Calculated properties

tetragonal Ir2V2Ti3Ge (P-4m2)
functional: PBE
unit-cell volume (Z = 1): 118.7 Å³
volume per atom: 14.84 Å³

tetragonal Li2TeS4 (I-42m)
functional: optPBE-vdW
unit-cell volume (14 atoms): 354.0 Å³
volume per atom: 25.29 Å³